MgTi4InN2 (space group P-6m2, no. 187), (11-20) facet, 6.1 Å film by PBEsol+DMFT → electronic heat capacity coefficient γ 21.856 mJ/(mol K²)
SrAuNi4 (space group P-6m2, no. 187) by PBEsol+DMFT → electronic heat capacity coefficient γ 75.66 mJ/(mol K²)
CrRh2 (space group P6_3/mmc, no. 194), (0001) facet, 19.1 Å film by PBEsol+DMFT → electronic heat capacity coefficient γ 7.965 mJ/(mol K²)
MgNi2Ga (space group Fm-3m, no. 225), on the lattice of MgPd2Ga by PBEsol+DMFT → electronic heat capacity coefficient γ 8.980 mJ/(mol K²)
CuWSe4 (space group P2/c, no. 13) by PBEsol+DMFT → electronic heat capacity coefficient γ 7.638 mJ/(mol K²)
VSb2 (space group I4/mcm, no. 140) by PBEsol+DMFT → electronic heat capacity coefficient γ 10.902 mJ/(mol K²)
BaCoNiP2 (space group I-4m2, no. 119), (100) facet, 3.8 Å film by PBEsol+DMFT → electronic heat capacity coefficient γ 17.015 mJ/(mol K²)
Ir3RhAl4 (space group I4/mmm, no. 139) by PBEsol+DMFT → electronic heat capacity coefficient γ 6.032 mJ/(mol K²)
TiSi (space group Cmmm) by PBEsol+DMFT → electronic heat capacity coefficient γ 2.630 mJ/(mol K²)
Fe6ZrGe4 (space group R-3m), (0001) surface, 19.7 Å film by PBEsol+DMFT (remark: not the ground state) → electronic heat capacity coefficient γ 325.6 mJ/(mol K²)
TiWGe2Si2 (space group C2, no. 5) by PBEsol+DMFT → electronic heat capacity coefficient γ 4.830 mJ/(mol K²)
Al2RuGa3 (space group R-3m) by PBEsol+DMFT → electronic heat capacity coefficient γ 7.662 mJ/(mol K²)